Computed values

crystal	symmetry	method	remark	net moment [μB per formula unit]
Nd3NSe3	Pnma, #62	r²SCAN+rVV10	4f moments left out	0.00
CaLa2FeO6	R-3	DFT (LDA)	another spin order may be lower	2.0
Li2C9Br	P-3m1, #164	DFT (r2SCAN)	-	0.00
RbCeS2	R-3m	BEEF-vdW	-	1.0